r²SCAN predicts that Y2NiGa10 [I4/mmm, No. 139] has a colour CIELAB (L*) of 84, a colour CIELAB (a*) of -2, a colour CIELAB (b*) of 1 and a colour CIELAB (C*) of 2.

vdW-DF-C09 predicts that RuPdP [F-43m] has a volume of 14.3 Å³/atom.

r²SCAN predicts that Ni3Zn2Ga [P4/mmm, No. 123] has an electrons per atom (filled shells, Ga 4p) of 2.6 and a band centre from the Fermi level (filled shells, Ga 4p) of -4.79 eV.

r²SCAN predicts that Sc13In2 [P-1] has a magnetisation of 0.14 T and a spin polarisation at Fermi level of -20 %.

r2SCAN + spin-orbit coupling gives HfTi2N4 [Cmcm] (remark: The undoped crystal's own electrons and holes change the coefficient by 10 μV/K or more up to 10²¹ per cm³ at 300 K, up to 10²¹ at 600 K and up to 10²¹ at 900 K, and the second set's often at heavier doping and lower temperature too. Those values hang on the overlap, and on giving electrons and holes the same relaxation time. r2SCAN can close a real gap. HSE06 gives these bands no gap) a undoped Seebeck coefficient (a, 300 K) of -23 μV/K, a undoped Seebeck coefficient (a, 600 K) of -41 μV/K, a undoped Seebeck coefficient (a, 900 K) of -50 μV/K, a undoped Seebeck coefficient (b, 300 K) of -2 μV/K, a undoped Seebeck coefficient (b, 600 K) of -1 μV/K and a undoped Seebeck coefficient (b, 900 K) of 7 μV/K.

r2SCAN+U predicts that BaAg2CuV2O8 [P-1, No. 2] has an energy above hull of 11 meV/atom and a density of 5.62 g/cm³.

r²SCAN predicts that the 99Ru Mössbauer spectrum of YRuRh2B [P4/mmm, No. 123] has an isomer shift against Ru metal (Ru) of -0.34 mm/s, a quadrupole coupling (Ru) of -0.70 mm/s, a field gradient Vzz (Ru) of -9.08 ×10²¹ V/m² and a field gradient's asymmetry (Ru) of 0.00.

r²SCAN gives Mg2Zn3Ga2 [C2/m, No. 12] a field gradient Vzz (Mg) of -0.94 ×10²¹ V/m², a field gradient's asymmetry (Mg) of 0.32, a quadrupole coupling size (Mg) of 4.52 MHz, a highest NQR line (Mg) of 1.33 MHz, a field gradient Vzz (Ga) of 3.42 ×10²¹ V/m² and a field gradient's asymmetry (Ga) of 0.66.

r2SCAN with HSE06's shift predicts that melt-quenched amorphous Te0.63Se0.32Ge0.05 (remark: a learned potential made the glass) has a refractive index at 1550 nm of 4.291.

r²SCAN gives Se substituting for As (site 7 of 8) in In2GaBAs4 [Pm] (1 in 16) a lattice constant a of 7.032 Å, a lattice constant b of 4.004 Å, a lattice constant c of 13.37 Å, a mean distance from the doped site to its 4 nearest neighbours of 2.679 Å and a change in volume per atom of 0.945 %.

r2SCAN+rVV10 predicts that BeSe (110) grown on ZnSe2 (110) has a work of separation of 0.46 J/m², a shortest distance across of 2.25 Å and an interface dipole of 0.15 eV.

r2SCAN + spin-orbit coupling predicts that velikite (Cu2HgSnS4) (remark: The undoped crystal's own electrons and holes change the coefficient by 10 μV/K or more up to 10¹⁹ per cm³ at 300 K, up to 10²⁰ at 600 K and up to 10²⁰ at 900 K, and the second set's often at heavier doping and lower temperature too. Those values, of which some even have their sign reversed, hang on the gap, and on giving electrons and holes the same relaxation time. r2SCAN usually makes a gap too narrow. HSE06 gives these bands a gap of 0.70 eV) has a undoped conductivity over relaxation time (a, 300 K) of 0.49 ×10¹⁸ per Ω m s, a undoped conductivity over relaxation time (a, 600 K) of 1.6 ×10¹⁸ per Ω m s, a undoped conductivity over relaxation time (a, 900 K) of 3.2 ×10¹⁸ per Ω m s, a undoped conductivity over relaxation time (c, 300 K) of 0.77 ×10¹⁸ per Ω m s, a undoped conductivity over relaxation time (c, 600 K) of 2.1 ×10¹⁸ per Ω m s and a undoped conductivity over relaxation time (c, 900 K) of 4.0 ×10¹⁸ per Ω m s.

r²SCAN gives BaMgAlSn2 [I-4m2, No. 119] a field gradient Vzz (Ba) of 3.98 ×10²¹ V/m², a field gradient's asymmetry (Ba) of 0.00, a quadrupole coupling size (Ba) of 22.7 MHz, a highest NQR line (Ba) of 11.3 MHz, a field gradient Vzz (Mg) of -0.36 ×10²¹ V/m² and a field gradient's asymmetry (Mg) of 0.00.

r2SCAN+D3(BJ) gives Pt3S4TeSe [Cm, No. 8] a mean distance from Te to its 3 nearest neighbours of 2.626 Å and a mean distance from Se to its 3 nearest neighbours of 2.515 Å.

r²SCAN predicts that YMnAl2 [Cmcm, No. 63] has a states at the Fermi level per eV per atom of its element (Y 4d) of 0.66, a states at the Fermi level per eV per atom of its element (Mn 3d) of 0.67 and a states at the Fermi level per eV per atom of its element (Al 3p) of 0.27.

r²SCAN predicts that Mo4Mn2Zn3C3 [C2/c, No. 15] has a mean Bader charge (Mo) of 0.89 e, a mean Bader charge (Mn) of 0.76 e, a mean Bader charge (Zn) of -0.22 e and a mean Bader charge (C) of -1.47 e.

r2SCAN+rVV10 gives C3H7N2O4PS [P2_1/c, No. 14] an electrons per atom (filled shells, O 2p) of 5.0, a band centre from the valence band top (filled shells, O 2p) of -3.79 eV, an electrons per atom (filled shells, N 2p) of 3.8, a band centre from the valence band top (filled shells, N 2p) of -6.17 eV, an electrons per atom (filled shells, S 3p) of 3.8 and a band centre from the valence band top (filled shells, S 3p) of -3.75 eV.

HISS gives NiSi2 [Fm-3m] (+2.25% shear strain between [110] and [001]) a lowest optical phonon at the zone centre (negative if imaginary) of 317.3 cm⁻¹.

r²SCAN predicts that MgCo4As2 [P4_2/mnm, No. 136] has a formation energy of -0.10 eV/atom.

PBEsol predicts that Zr2TiV3O2 [Imm2, No. 44] (remark: doubtful: the cell and its end members may not have kept one structure) has an energy of mixing from ZrTi2O and ZrV2O in the Cmmm structure of 3.894 meV/atom.

HSE06+D3 gives CdPo [F-43m] a formation energy of -0.25 eV/atom.

r2SCAN + spin-orbit coupling gives n-type conduction in defect chalcopyrite ZnGa2Se4 a Seebeck coefficient at 900 K (doping 1e+18 per cm³) of -426 μV/K, a Seebeck coefficient at 900 K (doping 1e+19 per cm³) of -238 μV/K and a Seebeck coefficient at 900 K (doping 1e+20 per cm³) of -116 μV/K.

r²SCAN gives CaZn2Al2 [I4/mmm, No. 139] a formation energy of -0.34 eV/atom.

r²SCAN gives amorphous Hf65Zr35 oxynitride with 39% N (remark: a learned potential made the glass) a static dielectric constant of 24.948.